Computed values

Formula	Space group	Functional	Result
CrB-type YSi	Cmcm	r2SCAN+rVV10	net magnetic moment μ 0.00 μB/atom
Ta16AlGa	C2/m	DFT-PBEsol	computed band gap 0.00 eV
Hf3CuSi3	C2/m	DFT-r2SCAN	G-modulus 102 GPa; E-modulus 253 GPa; Poisson ratio 0.24; ρ_calc 10.1 g cm⁻³; bulk modulus of elasticity 163 GPa; A_U 0.29
CaAgSn	P-6m2	DFT-r2SCAN	DOS at the Fermi level (SOC included) 0.23 per eV per atom